First-principles data

Within Meep, on r²SCAN with the gap of HSE06, NdGaO3 (Pnma) is found to have a WGP ER (λ = 193 nm) of 5.8 dB and a TM transmittance of the wire-grid polarizer at 193 nm of 62 %.